DFT results

## YOBr on BiClTe
r²SCAN+rVV10 with HSE06 band edges results
conduction band offset (top layer relative to the bottom layer): 2.26 eV

## rhombohedral CuBi2Cs3S5 in No. 160
r²SCANh results
total magnetic moment per atom: 0.0 μB/atom

## Na3ScSb2Te6 in C2/m
r²SCAN+rVV10 results
splitting of the top two valence bands: 0.67 eV

## orthorhombic TaLiCs2Se4 in No. 70
r²SCAN+rVV10 results
calculated smallest same-k valence-to-conduction gap with SOC: 2.47 eV

## Ruddlesden-Popper SnSr2O4 in No. 139, electrons as charge carriers
HSE06 + SOC results
(PF/τ)_max (300 K): 2.5 ×10¹⁰ W/(m K² s)
(PF/τ)_max (600 K): 6.9 ×10¹⁰ W/(m K² s)
(PF/τ)_max (900 K): 12 ×10¹⁰ W/(m K² s)

## tetragonal Rh3Fe2 in No. 139
r²SCAN results
K_0: 219 GPa

## SiB:H glass (9 at.% Si, 58 at.% B and 33 at.% H, ρ = 1.526 g/cm³)
r²SCAN+rVV10 results
remark: a learned potential made the glass
harmonic phonon specific heat at 500 K: 1.81 J/g·K
harmonic phonon specific heat at 600 K: 1.98 J/g·K

## monoclinic PuRhSr2O6 in No. 14
r²SCAN results
total magnetic moment per atom: 0.3 μB/atom

## monoclinic AgS2 in No. 9
r²SCAN results
electron occupation of the 4d subshell per silver atom: 9.8
mean energy of the filled silver 4d states measured from the valence band edge: -3.11 eV
electron occupation of the 3p subshell per sulfur atom: 4.3
mean energy of the filled sulfur 3p states measured from the valence band edge: -3.65 eV

## cubic ordered Mg0.25Zn0.75S in No. 215, electrons as charge carriers
r²SCAN + SOC results
thermopower S with 1e+18 carriers/cm³ at room temperature: -298 uV/K
thermopower S with 1e+19 carriers/cm³ at room temperature: -124 uV/K
thermopower S with 1e+20 carriers/cm³ at room temperature: -33 uV/K

## monoclinic SnCsI2Cl in No. 8
r²SCAN+rVV10 results
distance to the convex hull: 35 meV/atom
atomisation energy per atom: 2.95 eV per atom
crystallographic density D_x: 4.23 g/cm^3
formation energy with SOC: -1.240 eV per atom

## orthorhombic AgNO3 in No. 18
r²SCAN results
distance to the convex hull: 26 meV/atom
atomisation energy per atom: 3.51 eV per atom
crystallographic density D_x: 4.29 g/cm^3
observed: AgNO3 (Pbca): density = 4.352 g/cm³ (given as specific gravity)

## arsenopyrite-type RhP2 in No. 14, vacant Rh site
r²SCAN with HSE06 band edges results
unpaired-electron count n_unp at a net charge of 0: 1
unpaired-electron count n_unp at a net charge of -2: 1

## orthorhombic Ni4Hf2ScGe2Si2 in No. 71
r²SCAN results
absorption cross section per unit volume of a small sphere in water from 400 to 700 nm: 12 μm²/μm³
absorption cross section per unit volume of a small sphere in water from 700 to 1350 nm: 4.1 μm²/μm³

## cubic YBiF6 in No. 225
r²SCAN results
remark: without LO-TO splitting
highest optical phonon frequency at Γ: 572 cm⁻¹

## hexagonal Ni12Tm2As7 in No. 174
r²SCAN results
K_0: 163 GPa

## orthorhombic CuCsS in No. 63
AM05 results
calculated direct band gap: 1.827 eV

## hexagonal MnNa2H9 in No. 189
r²SCAN results
distance to the convex hull: 0.0 meV/atom
atomisation energy per atom: 2.34 eV per atom
crystallographic density D_x: 1.89 g/cm^3

## Nb3Pt4 in I4/mmm
HSE06 results
cell volume per atom: 16 Å³/atom

## orthorhombic Rh5BaP3 in No. 63
r²SCAN results
interband imaginary permittivity ε″ at 0.5 eV: 59
interband imaginary permittivity ε″ at 0.75 eV: 43
interband imaginary permittivity ε″ at 1 eV: 31
interband imaginary permittivity ε″ at 1.25 eV: 26
interband imaginary permittivity ε″ at 1.5 eV: 23
interband imaginary permittivity ε″ at 2 eV: 22

## MnPt3O6 in Cmmm
r²SCAN+U results
average vibrational frequency of the manganese atoms: 167 cm⁻¹
average vibrational frequency of the platinum atoms: 190 cm⁻¹
average vibrational frequency of the oxygen atoms: 520 cm⁻¹

## 3R-MoTe2 in No. 160, F substituting for Te, Wyckoff position 3a (0, 0, 0.25)
r²SCAN+rVV10 with HSE06 band edges results
ZPL position for hole capture by a center of charge 0: 0.78 eV
lattice relaxation energy for hole capture by the 0 charge state: 0.42 eV
mean phonon energy of the q → q + 1 hole-capture transition with q = 0: 15 meV
lower limit on the Huang–Rhys factor for hole capture by a center of charge 0: 27.1
classical energy barrier for hole capture by multiphonon emission at charge 0: 0.08 eV
emission peak energy for radiative hole capture in charge state 0: 0.36 eV

## scheelite-type HfSiO4 in I41/a
r²SCAN results
formation energy: -3.4 eV per atom
observed: HfSiO4 (hafnon (zircon structure), I41/amd): formation enthalpy = -3.5422 eV/atom (298 K, drop solution calorimetry)

## triclinic C2H14Mn2N2O10P2 in No. 1
r²SCAN+U+rVV10 results
elastic modulus c24: 6.4 GPa
elastic modulus c25: -3.4 GPa
elastic modulus c26: -6.4 GPa
elastic modulus c34: 0.7 GPa
elastic modulus c35: -5.1 GPa
elastic modulus c36: -5.7 GPa